First-principles data

| compound | space group | functional | remark | result |
|---|---|---|---|---|
| PtRh2Zn | Cmmm | DFT (PBEsol) | - | conventional cell volume 110.6 Å³; number of atoms in the cell 8 |
| Sc3As2 | R-3m | r2SCAN+rVV10 | - | conventional cell volume (hexagonal axes, Z = 6) 665.8 Å³ |
| Cu2PSe4 | I-42m | r2SCAN+rVV10+SOC | - | conventional cell volume 307.1 Å³; number of formula units Z 2 |
| AgSnBi | R-3m | r2SCAN meta-GGA | - | conventional cell volume (hexagonal axes) 529.7 Å³; number of formula units Z 6; volume per atom 29.43 Å³ |
| LiAg3 | P63/mmc | r2SCAN meta-GGA | - | conventional cell volume 132.8 Å³; number of atoms in the cell 8 |
| BaMoF6 | R-3 | PET-OMat-S (machine-learned potential) | doubtful | conventional cell volume (hexagonal axes, Z = 3) 587.6 Å³ |
| Mn3CoAs4 | P-3m1 | r2SCAN meta-GGA | - | conventional cell volume 132.1 Å³; number of atoms in the cell 8 |
| NiAu3In2 | P-3m1 | DFT (PBEsol) | - | conventional cell volume (Z = 1) 103.4 Å³ |
| Lu2SnSe | R-3m | r2SCAN-L | - | conventional cell volume (hexagonal axes, Z = 3) 309.6 Å³; volume per atom 25.80 Å³ |
| W3Nb | Ama2 | r2SCAN meta-GGA | - | conventional cell volume (16 atoms) 265.8 Å³ |
| CsF4 | P2_1/c | r2SCAN meta-GGA | - | conventional cell volume 407.4 Å³; number of formula units Z 4 |
| NiPd2In3 | P-3m1 | DFT-LDA | - | conventional cell volume 96.11 Å³; number of atoms in the cell 6 |
| Al5As3Sb2 | Imm2 | DFT (PBEsol) | - | conventional cell volume 506.3 Å³; number of formula units Z 2; volume per atom 25.31 Å³ |
| RbCdP | P4/nmm | DFT (PBEsol) | - | conventional cell volume (6 atoms) 160.5 Å³ |
| Ca2As3 | P2/c | r2SCAN meta-GGA | - | conventional cell volume (40 atoms) 962.0 Å³; volume per atom 24.05 Å³ |
| TaPt2Cu | I4/mmm | PET-OMAD-S (machine-learned potential) | - | conventional cell volume 116.7 Å³; number of atoms in the cell 8 |
| SiGe | P21/m | Tersoff (force field) | - | conventional cell volume 170.2 Å³; number of formula units Z 4 |
| Cd2Zn2SiGeS8 | C2/m | PBEsol+D3 | - | conventional cell volume (28 atoms) 535.1 Å³ |
| BSe | R3m | vdW-DF-cx | - | conventional cell volume (hexagonal axes, Z = 6) 197.0 Å³ |
| RbKZn2As2 | P-3m1 | PET-OMAD-S (machine-learned potential) | - | conventional cell volume 160.6 Å³; number of formula units Z 1 |
| HfS | P63/mmc | AM05 | - | conventional cell volume 65.40 Å³; number of formula units Z 2 |
| In2(CN2)3 | R-3c | r2SCAN meta-GGA | - | conventional cell volume (hexagonal axes, 66 atoms) 929.9 Å³ |
| niobium diboride | C2/m | r2SCAN meta-GGA | - | conventional cell volume 676.1 Å³; number of atoms in the cell 72 |
| NaMgBO3 | C2/m | r2SCAN meta-GGA | - | conventional cell volume 237.4 Å³; number of formula units Z 4 |